| compound | space group | system | experiment | functional | computed band gap [eV] |
|---|---|---|---|---|---|
| Ti3N4 | C2/m | on the lattice of Hf3N4 | unstrained Ti3N4 (phase not stated): optical gap = 0.93 eV | HSE | 1.36 |
| Al2NP | R3m | at 2.5 GPa | - | vdW-DF2 | 0.00 |
| VK3O4 | I-42m | - | - | r²SCAN | 4.19 |
| Cu3Rb7O8 | P1 | - | - | r²SCAN | 1.40 |
| CeAg2TeO6 | R-3 | - | - | HSE | 2.66 |
| C9H12N2O5 | P2_1 | - | - | HSE | 3.94 |
| Cd3GeBr8 | R-3m | - | - | HSE | 3.15 |
| K4SiO4 | P21/c | - | - | r²SCAN | 3.67 |
| Ta2Tl4S11 | P-1 | on the r2SCAN+rVV10 structure | - | B3LYP | 2.58 |
| ordered Rb1.5Na0.5WO4 | P-3m1 | - | - | r²SCAN | 5.58 |
| FePtSb4 | P2/m | - | - | r²SCAN | 0.00 |
| rock-salt LaP | Fm-3m | on the r2SCAN+rVV10 structure | - | HSE | 0.12 |
| Cu2Mg2Ca(100) surface | I4/mmm | 4.2 Å film | - | r²SCAN | 0.00 |
| ordered FeAl1.5Ga0.5 | C2 | -0.5% biaxial strain in the (001) plane | - | HSE | 0.66 |
| Cd4Mg2YNaTe8 | P-3m1 | - | - | r2SCAN+rVV10 | 1.58 |
| WTiCaBa3O9 | P6_3mc | - | - | r²SCAN | 3.40 |
| Ga2IrSc | Cmcm | - | - | r2SCAN+SOC | 0.00 |
| FeInF6 | P-1 | - | - | PBEsol0 | 5.83 |
| Rh2MnSc | P4/mmm | - | - | MVS | 0.00 |
| ZnScInTe3 | Cmcm | - | - | HSE | 1.12 |
| AgAsS | Pnma | - | - | HSE | 0.60 |
| Ti5AuZn6 | Immm | - | - | r²SCAN | 0.00 |
| Na3LiSr2O4 | Cm | - | - | HSE | 4.37 |
| 2H-ScCuO2 | P6_3/mmc | - | ScCuO2 (phase not stated): optical gap = 3.3 eV | HSE | 3.67 |